CaSnZnSb2 in Cmc2_1, #36
functional: HSE03
volume of the conventional unit cell (Z = 4): 562.3 Å³

Ta2CrMn3 in R-3m, #166
functional: vdW-DF-cx
volume of the conventional unit cell (hexagonal axes, Z = 3): 233.6 Å³
volume per atom: 12.98 Å³

Cs2KRbTe4Se2 in Cm, #8
functional: optPBE-vdW
volume of the conventional unit cell: 840.3 Å³
number of atoms in the cell: 20

Pt2Ni4AlGe5 in I4/mmm
functional: PET-OMat-S (machine-learned potential)
volume of the conventional unit cell (24 atoms): 335.0 Å³